* Co2Si-type Pd2Sn: PBEsol with spin–orbit coupling phonon energy at which the cumulative resistivity at 77 K reaches 50% of its total 8.7 meV
* Ni9Ga2Te (P4/mmm): DFT-r2SCAN zz component of the Ga electric-field-gradient tensor in its principal axis system -0.26 ×10²¹ V/m², EFG asymmetry parameter η at the Ga site 0.00, abs(C_Q) for Ga 1.06 MHz, frequency of the uppermost Ga NQR line 0.531 MHz, zz component of the Te electric-field-gradient tensor in its principal axis system 10.3 ×10²¹ V/m², EFG asymmetry parameter η at the Te site 0.00